Crystal, Space group, System, Functional, Remark, Result
InGa7Se7S, P3m1, at 3 GPa, LDA, -, hole effective mass (harmonic mean over directions) 0.187 m_e
Sn4GeTe5, I4, +3% biaxial strain in the (001) plane, GGA-PBEsol, -, hole effective mass (harmonic mean over directions) 0.149 m_e; strain-induced change in total energy 20.51 meV atom⁻¹; mean in-plane normal stress in the tension-positive convention 3.463 GPa
InGa4As5, Imm2, -, HLE16, -, hole effective mass (harmonic mean over directions) 0.093 m_e
orthorhombic Ca2InPN4, Pmn2_1, -, r²SCAN, -, hole effective mass (harmonic mean over directions) 2.155 m_e
tetragonal Be2Zn2STe3, P-4m2, -, GGA-PBEsol, -, hole effective mass (harmonic mean over directions) 0.271 m_e; VRH shear modulus G 31.67 GPa; polycrystalline Young's modulus (Hill) 81.04 GPa; C11 109.9 GPa; C12 28.27 GPa
monoclinic C12H8O2S, C2/c, at 0.5 GPa, r2SCAN+D3(BJ), -, hole effective mass (harmonic mean over directions) 2.646 m_e
cubic Kr, Fm-3m, "+3% biaxial strain in the (111) plane, other dimensions held", LDA, doubtful, hole effective mass (harmonic mean over directions) 2.803 m_e
rhombohedral NaRhS2, R-3m, -, LDA, -, hole effective mass (harmonic mean over directions) 1.308 m_e; VRH shear modulus G 38.52 GPa; polycrystalline Young's modulus (Hill) 99.16 GPa; C11 175.8 GPa; C12 61.72 GPa